Compound, Space group, Case, Theory, Result, expt.
Ba2Ag6ZnSn, R-3m, -, DFT (r2SCAN), nearest-neighbour bond length d(Ag–Zn) 2.51 angstrom; nearest-neighbour bond length d(Ag–Sn) 2.79 angstrom; nearest-neighbour bond length d(Ba–Ag) 3.53 angstrom, -
Pb3S2Se, C2/c, -, hybrid DFT (HSE06), formation energy -0.58 eV per atom, -
TlPdUSe3, Cmcm, -, r2SCAN+rVV10, density-of-states mass of conduction electrons 7.6 mₑ; 300 K effective density of conduction-band states NC 5.3e+20 cm⁻³; separation between the lowest conduction band and the next one of the same spin 0.00 eV; hole effective mass mh* 2.3 mₑ; hole density-of-states effective mass 5.2 mₑ; Nv at room temperature 3e+20 cm⁻³, -
TiNbMoZn, P4mm, -, hybrid DFT (HSE06), formation energy -0.14 eV per atom, -
MgBe13, Fm-3c, -, DFT (r2SCAN), bulk modulus K 102 GPa, -
GaCrSnO6, P42nm, -, r2SCAN+U, 4s orbital population per Ga atom (occupied states) 0.5; occupied Ga 4s band center relative to the Fermi level -6.36 eV; 4p orbital population per Ga atom (occupied states) 0.7; occupied Ga 4p band center relative to the Fermi level -4.33 eV; 3d orbital population per Cr atom (occupied states) 3.9; occupied Cr 3d band center relative to the Fermi level -3.83 eV, -
C12H12N2O5, P-1, -, r2SCAN+rVV10, ΔE_hull 384 meV atom⁻¹; energy of cohesion 4.85 eV per atom; D_calc 1.54 g/cm3, -
BaCaRh2Si2, P4mm, -, r2SCAN+rVV10, interband part of Im ε(ω) at a photon energy of 3 eV 8.8; interband part of Im ε(ω) at a photon energy of 5 eV 4.9, -
NiIrCu2, C2/m, -, DFT (r2SCAN), modulus of rigidity (G) 83.6 GPa; E 223 GPa; transverse contraction ratio 0.34; D_calc 13.1 g/cm3; K 226 GPa; elastic anisotropy (universal index) 1.4, -
MgCdFe2Ti2(PO4)6, R3, -, r2SCAN+U, bulk modulus K 135 GPa, -
YAu5, Cm, -, DFT (r2SCAN), λ_dip (reflectance) 620 nm; reflectivity at the dip 52 %, -
silinaite (NaLiSi2O5·2H2O), -, -, DFT (r2SCAN), vib. free energy (50 K) 147 meV atom⁻¹; vib. free energy (100 K) 146 meV atom⁻¹; vib. free energy (200 K) 140 meV atom⁻¹; vib. free energy (298 K) 128 meV atom⁻¹; vib. free energy (600 K) 63 meV atom⁻¹; vib. free energy (1000 K) -68 meV atom⁻¹, -
AgBiP2S6, P-1, -, r2SCAN+rVV10, nearest-neighbour bond length d(P–S) 2.00 angstrom; nearest-neighbour bond length d(Ag–S) 2.55 angstrom; nearest-neighbour bond length d(Bi–S) 2.80 angstrom, -
cesium silver bismuth chloride double perovskite, -, "(001) biaxial strain, ε = -1.5%", evGW@r2SCAN, computed bandgap 3.90 eV, "unstrained Cs2AgBiCl6 (double perovskite, Fm-3m): band gap 2.77 eV"
BaZn(SeO3)2, P21/c, -, DFT (r2SCAN), magnitude of the Zn quadrupole coupling constant 10.6 MHz; maximum zinc nuclear quadrupole resonance (NQR) frequency 3.03 MHz, -
B20 nickel monosilicide, P213, "titanium replacing silicon (Ti_Si), 1 out of 16", DFT (PBEsol), substitution energy E_sub -0.64 eV, -